Ba-Pd-In compound Ba7Pd2In2 (Cmmm) by DFT (r2SCAN) -> N_5d(E_F) of Ba in states/(eV·Ba atom) 0.92, N_4d(E_F) of Pd in states/(eV·Pd atom) 0.071, N_5s(E_F) of In in states/(eV·In atom) 0.041, N_5p(E_F) of In in states/(eV·In atom) 0.78